First-principles data

## SrRhO3 (I4/mcm)
r2SCAN results
free-carrier plasma energy without interband screening: 2.16 eV
minimum Drude plasma frequency over polarization directions: 1.82 eV
absorptance averaged over the solar spectrum in the opaque limit: 60 %
luminous transmittance of a 10 nm thick film: 43 %
bandwidth of hyperbolic dispersion: 0.00 eV
average interband ε₂ between 800 and 2500 nm: 11

## ζ-niobium pentoxide
r2SCANh results
total magnetic moment per atom: 0.00 Bohr magnetons per atom

## NaTl(SO4)2 (C2/m)
r2SCAN results
⟨q_Bader⟩(Na): 0.92 e
⟨q_Bader⟩(Tl): 1.85 e
⟨q_Bader⟩(S): 4.07 e
⟨q_Bader⟩(O): -1.36 e

## Mo2 Re1 S1 Se5 (#8), -2.4% biaxial strain in the (001) plane
r2SCAN+D3(BJ) results
longest S bond length in the first coordination shell: 2.380 Å
strain perpendicular to the (001) plane: 1.787 %

## AlP/In0.0625Al0.0625Ga0.875P on GaP(001)
HSE06+SOC results
CBO (In0.0625Al0.0625Ga0.875P relative to AlP): 0.554 eV
VBO (AlP relative to In0.0625Al0.0625Ga0.875P): -0.591 eV
calculated energy gap of AlP: 2.204 eV
calculated energy gap of In0.0625Al0.0625Ga0.875P: 2.167 eV

## Ag2 As1 Cu2 O6 (#12)
r2SCAN results
total magnetic moment per atom: 0.00 Bohr magnetons per atom

## Cl6 Cu1 Mn1 Tl2 (#87)
r2SCAN+U results
K/G: 2.36
longitudinal speed of sound: 3.10 km s⁻¹
transverse acoustic velocity: 1.61 km s⁻¹
Debye sound velocity vD: 1.80 km s⁻¹
Debye temperature θD: 185 K
κ_min: 0.42 W/(m·K)

## Ni2 Sc3 Si3 (#63)
r2SCAN results
E_f: -0.90 eV/atom

## rubidium hexachloroplatinate (#225), S_Cl defect
r2SCAN+rVV10 with HSE06 band edges results
ZPL energy for hole capture by the -1 charge state: 2.89 eV
lattice reorganization energy λ (h⁺ capture, initial q = -1): 0.42 eV
avg. phonon energy (h⁺ capture at q = -1): 20 meV
lower limit of the Huang-Rhys parameter for hole capture at q = -1: 20.5
PL band maximum ħω_max for radiative capture of a VBM hole in charge state -1: 2.47 eV

## Au7 Ca3 Si4 (#44)
r2SCAN results
⟨q_Bader⟩(Ca): 1.44 e
⟨q_Bader⟩(Au): -0.75 e
⟨q_Bader⟩(Si): 0.24 e

## ordered Mg0.4Cd0.6Se (#119)
HSE06 results
calculated smallest direct gap: 2.25 eV

## thallium(I) iodate (#160)
r2SCAN results
thallium phonon band centre: 39 cm-1
iodine phonon band centre: 192 cm-1
oxygen phonon band centre: 356 cm-1

## Hg1 Ti6 W3 (#160)
r2SCAN+rVV10 results
calculated bandgap: 0.00 eV

## MgGa2GeN4 (I-42m), C on N's site
HSE06 results
ε(+1/0) − Ev: 0.05 eV
Ec − ε(+1/0): 3.38 eV
ε(0/-1) − Ev: 1.73 eV
Ec − ε(0/-1): 1.70 eV

## Mn3 Pa1 Se6 (#146)
HSE06 results
calculated bandgap Eg for a single spin orientation: 2.76 eV

## spinel mercury chromium selenide
optB86b-vdW results
lattice parameter a: 10.810 Å
experiment: a = 10.725 Å (spinel)

## Al1 Sc1 Zn2 (#63)
r2SCAN results
absorption cross section per particle volume (C_abs/V) for a small sphere immersed in water, 400 to 700 nm: 16 μm²/μm³
absorption cross section per particle volume (C_abs/V) for a small sphere immersed in water, 700 to 1350 nm: 4.4 μm²/μm³

## Ir1 Mg1 Ti1 Zn1 (#216)
HSE06 results
calculated bandgap: 0.00 eV

## Cr3 Te8 V1 (#2)
r2SCAN+rVV10 results
mass density: 6.38 g cm⁻³

## Cl2 Cu1 K2 O4 S1 (#62)
r2SCAN results
F_vib(50 K): 62 meV atom⁻¹
F_vib(100 K): 58 meV atom⁻¹
F_vib(200 K): 41 meV atom⁻¹
F_vib(298 K): 16 meV atom⁻¹
F_vib(600 K): -97 meV atom⁻¹
F_vib(1000 K): -302 meV atom⁻¹

## H1 O8 Se2 Tl3 (#12)
r2SCAN results
calculated bandgap: 4.13 eV

## Ca2 O7 Ru2(010) surface (#46), outermost layer a half-occupied layer of O, subsurface a half-occupied layer of Ca2Ru2, a half-occupied layer of O and O
r2SCAN results
surface energy σ: 1.29 J/m2

## Ba2 Ca1 Ru1 Se6 (#87)
PBEsol results
mean density of states in a window of roughly ±0.2 eV centred on EF: 0.750 states/eV per atom
spin polarization around the Fermi energy: -12.41 %
highest spin moment of any atom: 0.172 μ_B

## Ge1 Na1 Se5 Sr5 (#8)
HSE06 results
calculated smallest direct gap: 1.99 eV
calculated band gap including spin-orbit coupling: 1.94 eV

## Cd2 Mg1 S1 Se2(110) surface (#36), outermost layer CdSe, subsurface CdSe and, on the other side, outermost layer MgCdSeS, subsurface MgCdSeS
r2SCAN+rVV10 results
mean surface excess energy per unit area: 0.51 J/m2
mean direction-averaged surface stress (tensile positive): 0.3 N/m

## Cd1 Cu2 S3 Se1 Si1(120) surface (#31)
r2SCAN results
surface energy σ: 0.28 J/m2

## Bi4 Cu3 La3 (#220)
PBEsol results
remark: doubtful: the gap is so narrow that the bands may be inverted
mh* (harmonic average over directions): 0.430 m₀

## Ba2 Mn1 O4 (#139), at 300 K
r2SCAN+U results
κL: 5.9 W/(m·K)
κ_lat without phonon-isotope scattering: 5.9 W/(m·K)
lattice thermal conductivity at a crystallite size of 100 nm: 4.4 W/(m·K)
lattice thermal diffusivity (D_lat): 2.5 mm²/s
volumetric specific heat at constant volume: 2.38 MJ/(m³ K)
anharmonic phonon linewidth as a percentage of phonon frequency (weighted by heat capacity): 3.2

## Rb2Hg2SnTe4 (C2/m), Nd on Hg's site, in the growth that favours it most
r2SCAN+rVV10 with HSE06 band edges results
formation energy in the +1 charge state with the Fermi level at the valence band maximum: 0.36 eV
formation energy in the 0 charge state with the Fermi level at the valence band maximum: 1.11 eV

## Tb16ZnP15 (Im-3m)
r2SCAN results
mass density: 6.88 g cm⁻³
energy relative to competing phases: 29 meV atom⁻¹
density of states at the Fermi level: 0.27 per eV per atom

## Ga1 Mn1 Zn2 (#123)
r2SCAN results
magnitude of e²qQ/h at the Zn site: 7.73 MHz
max. NQR freq. (Zn): 2.28 MHz
Vzz(Ga): 4.87 ×10²¹ V/m²
(Vxx − Vyy)/Vzz at the Ga site: 0.00
magnitude of e²qQ/h at the Ga site: 20.1 MHz
max. NQR freq. (Ga): 10.1 MHz

## Au1 Se2 (#194)
HSE06 results
mean density of states in a window of roughly ±0.2 eV centred on EF: 0.367 states/eV per atom